DFT results

rubidium lithium fluoride (RbLiF3) (P21/c, No. 14); DFT-r2SCAN; formation energy relative to the convex hull 68 meV atom⁻¹; cohesive energy of the solid 3.42 eV atom⁻¹; density ρ 3.30 g/cm³
BaMgSi (Pnma); HSE06 + spin-orbit coupling; S (undoped, τ ∝ 1/DOS, 600 K) -157 uV/K; S (undoped, τ ∝ 1/DOS, 900 K) -110 uV/K
Na-Ag-In compound Na2Ag4In3 (P-3m1, No. 164); DFT-r2SCAN; net magnetization 0.00 μ_B/atom
ordered Hg0.2Zn0.8SiAs2 (C2, No. 5); r2SCANh; cell volume per atom 21.9 Å3/atom
Ba4Zr3S10 (I4/mmm), (100) surface, ending in Ba4Zr3S10 over Ba4Zr3S10, from the bulk band edges; r2SCAN+rVV10; surface electron affinity χ 4.02 eV
P-4m2 InGaAs2(100) [zincblende (110)] on P2/c ScTaO4(110); r2SCAN+rVV10 with HSE06 band edges; VBM of InGaAs2 relative to ScTaO4 3.39 eV; CBM of InGaAs2 relative to ScTaO4 -1.84 eV
wilhelmkleinite (ZnFe2As2O10H2); r2SCAN+U; G 50.8 GPa; elastic modulus (E) 130 GPa; Poisson's ratio ν 0.28; density ρ 4.32 g/cm³; inverse volume compressibility 97.5 GPa; AU 0.40
Rh-Pd-Zn compound Rh2PdZn3 (P4/mmm, No. 123); DFT-PBEsol; cell volume per atom 13.3 Å3/atom